compound & symmetry & functional & remark & result \\
\hline
orthorhombic bismuth sulfide & - & OFR2 & - & cell volume V (20 atoms) 496.6 Å³; volume per atom 24.83 Å³ \\
La4Pt3Pb & Pmm2 & PET-OMAD-S (machine-learned potential) & - & unit cell volume 211.8 Å³; number of atoms in the cell 8 \\
Br8 C4 Hf8 Pd1 & P3m1, #156 & GGA-PBEsol & - & unit cell volume (Z = 1) 415.0 Å³ \\
Co2NiGe3 & P212121 & r²SCAN & - & cell volume V 293.3 Å³; number of atoms in the cell 24; volume per atom 12.22 Å³ \\
Cu2 Ge2 Hf2 S1 Se1 Si4 Ta2 & P4mm, #99 & r²SCAN & - & unit cell volume 220.1 Å³; number of formula units Z 1 \\
S2 Se1 Te2 Zn5 & I-4m2, #119 & GGA-PBEsol & - & volume of the unit cell 462.2 Å³; number of formula units Z 2 \\
fluorite-type PtAl2 & Fm-3m & GGA-PBEsol & - & unit cell volume 204.6 Å³; number of formula units Z 4; volume per atom 17.05 Å³ \\
O8 Ti3 Zn2 & C2/m, #12 & r²SCAN & - & volume of the conventional unit cell (26 atoms) 288.6 Å³; volume per atom 11.10 Å³ \\
C1 Hf1 N1 Ti1 & Pmma, #51 & SCAN & - & volume of the unit cell (Z = 2) 87.61 Å³; volume per atom 10.95 Å³ \\
Ca2 O4 V1 & Cmce, #64 & r²SCAN & - & volume of the unit cell (Z = 4) 330.4 Å³ \\
Mg1 O8 P2 Sn1 & C2/m, #12 & r²SCAN & - & unit cell volume 271.9 Å³; number of atoms in the cell 24; volume per atom 11.33 Å³ \\
Ag1 Ge2 Nb1 & P4/nmm, #129 & HSE & - & unit cell volume 133.2 Å³; number of formula units Z 2 \\
bcc tantalum & - & r²SCAN & - & conventional cell volume 36.35 Å³; number of atoms in the cell 2 \\
Ac4 Pd7 Rh6 & Im-3m, #229 & r²SCAN & - & volume of the unit cell 662.3 Å³; number of formula units Z 2 \\
ordered Ga0.5Al0.5Sb & R3m, #160 & r²SCAN & - & unit cell volume (hexagonal axes, 12 atoms) 350.9 Å³; volume per atom 29.24 Å³ \\
Ca1 Cl1 O2 Sb1 & Cmcm, #63 & r²SCAN & - & cell volume 344.6 Å³; number of atoms in the cell 20 \\
ordered In0.75Ga0.25Sb & I212121, #24 & GGA-PBEsol & - & unit cell volume (32 atoms) 1057 Å³ \\
Cs3 Fe1 Se4 & I4/mmm, #139 & HSE & not the ground state & unit cell volume (16 atoms) 654.5 Å³; volume per atom 40.91 Å³ \\
CdHg4Zn3Se8 & R3m & HSE & - & unit cell volume (hexagonal axes, 48 atoms) 1295 Å³ \\
Co3Ag3Sn2 & Pmm2 & GGA-PBE & - & cell volume 131.3 Å³; number of formula units Z 1; volume per atom 16.41 Å³ \\
Cu1 O2 Sr1 & Cmmm, #65 & HSE12 & - & cell volume (Z = 2) 104.9 Å³ \\
Al2PAs & R3m & GGA-PBEsol & - & unit-cell volume (hexagonal axes) 264.8 Å³; number of atoms in the cell 12 \\
La5Mg4Ga & P4/mmm & r²SCAN & - & volume of the unit cell 306.0 Å³; number of atoms in the cell 10; volume per atom 30.60 Å³ \\
Ba2 Sr1 & I4/mmm, #139 & r²SCAN & - & unit-cell volume 384.1 Å³; number of atoms in the cell 6 \\
La5YO6Te3 & Imm2 & r2SCAN+rVV10 & - & cell volume (Z = 2) 648.3 Å³ \\
InN & P-6m2 & GGA-PBEsol & - & cell volume 26.15 Å³; number of atoms in the cell 2; volume per atom 13.07 Å³ \\
perovskite holmium cobaltite & - & GGA-PBEsol & - & volume of the unit cell (20 atoms) 199.0 Å³ \\
InTe & Fm-3m & HSE & - & volume of the unit cell 241.0 Å³; number of formula units Z 4; volume per atom 30.12 Å³ \\
Cu4 Ge1 S6 Si1 & Cm, #8 & r²SCAN & - & unit cell volume 429.3 Å³; number of formula units Z 2 \\
Fe3CoPt3 & Cm & GGA-PBEsol & - & cell volume 182.4 Å³; number of formula units Z 2 \\
Be3 Se1 Te3 Zn1 & R3m, #160 & TM & - & unit cell volume (hexagonal axes) 530.7 Å³; number of atoms in the cell 24 \\
Al3BN2P2 & P-4m2 & MACE-MPA-0+D3(BJ) (machine-learned potential) & - & cell volume 101.8 Å³; number of atoms in the cell 8 \\